r2SCAN+rVV10 run on Cs3Pt2Ge2Cl (Cmcm) finished: total density of states (TDOS) at EF = 0.19 per eV per atom